Simulation summary

Y6Zn3AlGa2 (Immm) by DFT (r2SCAN) -> lattice parameter along the a axis 5.041 Å, lattice parameter b 7.157 Å, lattice parameter c 15.15 Å, density ρ 5.443 g cm⁻³, ⟨dNN⟩ 3.072 Å, shortest Zn–neighbor distance in the first coordination shell 3.045 Å
orthorhombic Au5Pt5Ba2 (Pmmm) by DFT (r2SCAN) -> σ_abs/V for a small spherical nanoparticle in water at λ = 400–700 nm 16 μm²/μm³, σ_abs/V for a small spherical nanoparticle in water at λ = 700–1350 nm 4.2 μm²/μm³
orthorhombic Ti2Zn2CaO7 (Imm2) by DFT (r2SCAN) -> formation energy per atom -2.76 eV per atom
Fm-3m Pt(100) on P-4m2 CdZnTe2(001) [zincblende (100)] by r²SCAN+rVV10 (remark: this method failed a lab check: work of separation) -> interface separation energy 2.10 J/m^2